Calculated properties

PBEsol gives FeSb in P63/mmc (remark: doubtful) a volume of the unit cell of 65.73 Å³, a number of formula units Z of 2 and a volume per atom of 16.43 Å³.
MACE-MPA-0 (machine-learned potential) gives Fe5Co4Ni in P4/m a volume of the unit cell of 116.8 Å³ and a number of atoms in the cell of 10.
BLYP gives B2 YAl a volume of the unit cell of 48.72 Å³ and a number of atoms in the cell of 2.
LDA predicts that MnAg in Pm-3m (remark: not the ground state) has a volume of the unit cell of 29.87 Å³, a number of atoms in the cell of 2 and a volume per atom of 14.93 Å³.
r2SCAN+D3(BJ)-ATM+SOC predicts that Cd4Sb2Te in I4/mmm has a volume of the unit cell of 450.9 Å³, a number of atoms in the cell of 14 and a volume per atom of 32.21 Å³.
PET-OMat-S (machine-learned potential) predicts that Zr4HfMoN6 in C2/m has a volume of the unit cell (24 atoms) of 325.0 Å³ and a volume per atom of 13.54 Å³.
PET-OMat (a learned potential that was trained on PBE), at its own relaxed structure and not DFT's gives Na5Al3F14 in P4/mnc a volume of the unit cell of 534.6 Å³ and a number of atoms in the cell of 44.
vdW-DF3-opt2 gives Zr2PtGe2 in C2/m a volume of the unit cell (Z = 4) of 359.8 Å³.
PET-OMAD-S (machine-learned potential) predicts that CdAs2 in I4122 has a volume of the unit cell of 297.3 Å³ and a number of formula units Z of 4.
MACE-MPA-0 (machine-learned potential) predicts that ZrVSe4 in Pc has a volume of the unit cell (Z = 2) of 259.9 Å³ and a volume per atom of 21.66 Å³.
r2SCAN predicts that Nb2FeC in P63/mmc has a volume of the unit cell (Z = 2) of 111.6 Å³.
r2SCAN gives Ni2Ga2Al in P-3m1 a volume of the unit cell (Z = 1) of 67.51 Å³.
rev-vdW-DF2 predicts that BaPb2 in P6/mmm has a volume of the unit cell of 121.1 Å³ and a number of formula units Z of 1.
r2SCAN gives PtAuZn6 in R-3m a volume of the unit cell (hexagonal axes, 24 atoms) of 347.0 Å³.
PBEsol predicts that Ba2Ag4InGe3 in P-4m2 has a volume of the unit cell of 230.5 Å³ and a number of atoms in the cell of 10.
r2SCAN gives Ti4IrB3C2 in P-3m1 a volume of the unit cell (20 atoms) of 203.4 Å³.
PBE gives NiPt2Pd3Si3 in Amm2 a volume of the unit cell (18 atoms) of 254.2 Å³ and a volume per atom of 14.12 Å³.
HSE06 gives MgNiO2 in P4/mmm a volume of the unit cell (4 atoms) of 36.56 Å³.
r2SCAN+rVV10 predicts that NaAg2SbTe4 in P4/mmm has a volume of the unit cell (8 atoms) of 214.3 Å³.
r2SCAN+rVV10 gives rock salt YN in Fm-3m a volume of the unit cell of 116.7 Å³ and a number of formula units Z of 4.
PBEsol predicts that BaSrPt2Ga2 in P-3m1 has a volume of the unit cell of 146.4 Å³ and a number of atoms in the cell of 6.
r2SCAN predicts that Li2GeS3 in Cc has a volume of the unit cell of 487.7 Å³, a number of atoms in the cell of 24 and a volume per atom of 20.32 Å³.
r2SCAN+rVV10 predicts that LiTaSiO5 in P21/c has a volume of the unit cell (32 atoms) of 378.9 Å³ and a volume per atom of 11.84 Å³.
HSE06 predicts that ZrAl2 in P6/mmm has a volume of the unit cell (Z = 1) of 53.61 Å³ and a volume per atom of 17.87 Å³.